Computed values

formula  space group  functional  width of the photon-energy range with hyperbolic dispersion [eV]  mean interband ε″ (800–2500 nm)
CaNiAs  P63/mmc  DFT-r2SCAN  0.34  14
Y4Bi3Te  I4/mmm  r2SCAN+rVV10  0.00  3.8
BaSr2Zn3  P4/mmm  DFT-r2SCAN  0.00  29
Mg6IrAg5  Immm  DFT-r2SCAN  0.00  46
BaSn3  R-3m  DFT-r2SCAN  0.00  46
Ca5YGa6  Immm  DFT-r2SCAN  0.00  25
Sr2Pd3AgAl4  P-4m2  DFT-r2SCAN  0.00  42
Sn2P  Cmcm  DFT-r2SCAN  0.00  61
MgCrRu2  P4/mmm  DFT-r2SCAN  0.00  39
Ba2Zn3Ga5  Ibam  DFT-r2SCAN  0.00  28
CaCu2AgAl2  Cmmm  DFT-r2SCAN  0.00  32
Mg5Rh2Au  Pbam  DFT-r2SCAN  0.00  38